AgAu4Bi (F-43m) was studied in r²SCAN, where its states at the Fermi level equals 0.29 per eV per atom.
tetragonal Au2 Pd9 Zn1 (P4/mmm) was studied in r²SCAN, where its states at the Fermi level equals 1.09 per eV per atom.
TlCu3Br8 (Pm) was studied in r2SCAN+U+rVV10, where its states at the Fermi level equals 0.35 per eV per atom.
Ba2Pt2In3Sn (Cm) was studied in r²SCAN, where its states at the Fermi level equals 0.51 per eV per atom.
monoclinic B1 Ga2 La2 Ru2 (C2/m) was studied in r²SCAN, where its states at the Fermi level equals 0.63 per eV per atom.
Within r²SCAN, CuP2S6 (C2/c) is found to have a states at the Fermi level of 0.46 per eV per atom.
tetragonal Fe2 Ir9 Rh1 (P4/mmm) was studied in r²SCAN, where its states at the Fermi level equals 0.87 per eV per atom.
tetragonal Pd1 Sb2 Sr1 Zn1 (P4/nmm) was studied in r²SCAN, where its states at the Fermi level equals 0.20 per eV per atom.
Within r²SCAN, orthorhombic Al4 Au1 Pt1 Y2 (Amm2) is found to have a states at the Fermi level of 0.23 per eV per atom.
LiCeCu2P2 (P-3m1) was studied in r²SCAN, where its states at the Fermi level equals 0.26 per eV per atom.
cubic Cu1 Ga1 Ir2 (Fm-3m) was studied in r²SCAN, where its states at the Fermi level equals 0.90 per eV per atom.
Within r²SCAN, tetragonal Au3 La2 Rh1 Sn4 (P-4m2) is found to have a states at the Fermi level of 0.51 per eV per atom.
tetragonal Ir1 La1 Pt1 Sn2 (P4/nmm) was studied in r²SCAN, where its states at the Fermi level equals 0.56 per eV per atom.
tetragonal Ga1 Mg2 Pd2 Sc5 (P4/mbm) was studied in r²SCAN, where its states at the Fermi level equals 0.79 per eV per atom.
Within r²SCAN, cubic Laves phase PuNi2 (Fd-3m) is found to have a states at the Fermi level of 0.51 per eV per atom.
Within r²SCAN, tetragonal Ag1 Ca2 In5 (I4/mmm) is found to have a states at the Fermi level of 0.46 per eV per atom.